Simulation summary

- BeMnF$_{4}$ in I4$_{1}$/amd, No. 141: r2SCAN+U, quasi-harmonic to first order, at constant pressure, with the electrons' part, if any isobaric heat capacity Cp at room temperature from r2SCAN with a Hubbard U correction 117.0 J/(mol K)